Simulation summary

compound & symmetry & method & remark & result \\
\hline
BeCu$_{4}$O$_{6}$ & R$\bar{3}$m & GGA-PBEsol & doubtful; another spin order may be lower & total magnetic moment per formula unit 0.67 Bohr magnetons \\
LiCo$_{2}$O$_{4}$ & P2/m & r²SCAN & the magnetic order is undecided & net magnetisation 0.00 μB per formula unit \\
Nd$_{3}$AlTe$_{6}$ & Cmc2$_{1}$ & HSE06+D3 & 4f moments left out & total magnetic moment 0.00 μB per formula unit \\
CoCu & R$\bar{3}$m & GGA-PBEsol & other calculations of this phase find no net moment & net magnetic moment 1.61 μB per formula unit \\
scheelite-type rubidium perrhenate & - & r²SCAN+rVV10 & - & net magnetic moment 0.00 μB/formula unit \\
AlTiN$_{2}$ & P4/mmm & r²SCAN+rVV10 & - & total spin moment per formula unit 0.00 μB \\
HoWO$_{4}$Br & P$\bar{1}$ & r²SCAN & 4f moments left out & net moment per formula unit 0.00 μB \\
AgMgBeAlTe4 & Pc & HSE & - & magnetic moment 0.00 μB/formula unit \\
iron arsenide & Fm$\bar{3}$m & GGA-PBEsol & not the ground state; doubtful & net magnetic moment 2.09 μB per formula unit \\
GdRu$_{2}$Si$_{2}$ & I4/mmm & LDA+U & - & magnetic moment 7.18 μB/formula unit \\
MnCoP & F$\bar{4}$3m & r²SCAN & - & total spin moment per formula unit 3.0 μB \\
Ca2MgNi3 & P63/mmc & r²SCAN+rVV10 & - & total magnetic moment per formula unit 0.00 Bohr magnetons \\
La$_{3}$Co$_{8}$B$_{2}$Si$_{4}$ & Fmmm & GGA-PBE & - & total magnetic moment 0.00 μB per formula unit \\
CuMnCrO4 & P4122 & r²SCAN+U & - & total spin moment 6.00 μB per formula unit \\
SrHfSeS2 & Pnma & r²SCAN+rVV10 & - & magnetic moment 0.00 μB/formula unit \\
Cu$_{2}$MgSiSe$_{2}$S$_{2}$ & Pmn2$_{1}$ & HSE & - & magnetic moment 0.00 μB per formula unit \\
CaMnSnO$_{4}$ & Pmc2$_{1}$ & r²SCAN+U & - & total magnetic moment 0.00 μB/formula unit \\
TiVGe & I4/mmm & revTPSS & - & total spin moment per formula unit 0.00 μB \\
SrPb2TeO6 & Fm-3m & r²SCANh & - & total spin moment 0.00 μB per formula unit \\
LiTbO$_{2}$ & P1 & r²SCAN & 4f moments left out & magnetic moment 0.00 μB per formula unit \\
MnFePtNi$_{3}$ & P4mm & AM05 & another spin order may be lower & total magnetic moment 8.13 μB per formula unit \\
Ag2PtO4 & C2/m & r²SCAN & - & net moment 2.00 μB/formula unit \\
LiYCSe & C2/m & rev-vdW-DF2 & - & net magnetisation 0.00 μB per formula unit \\
Co$_{3}$Ag$_{2}$Cu & P3m1 & GGA-PBEsol & another spin order may be lower & total spin moment 5.02 μB per formula unit \\
Pd$_{4}$As$_{3}$Se$_{5}$ & R3 & r²SCAN & - & magnetic moment 0.00 μB/formula unit \\
A15 V3Ge & Pm-3n & rVV10 & - & magnetic moment per formula unit 0.00 μB \\
La$_{5}$Pb$_{3}$ & P6$_{3}$/mcm & r²SCAN & - & magnetic moment 2.94 μB per formula unit \\
PrPt$_{3}$Cu$_{2}$ & P6/mmm & r²SCAN & 4f moments left out & total magnetic moment 0.00 μB/formula unit \\
Hf$_{2}$Fe$_{3}$Co & R$\bar{3}$m & r²SCAN & - & magnetic moment 7.11 μB/formula unit \\
SbAsSe$_{4}$ & C2 & r²SCAN+rVV10 & - & total magnetic moment per formula unit 0.00 μB \\
Mn$_{9}$Co$_{8}$Al$_{18}$As & C2/m & r²SCAN & - & total magnetic moment 23.02 μB per formula unit \\
WSb2O8 & Pc & r²SCAN+rVV10 & - & magnetic moment 0.00 μB per formula unit \\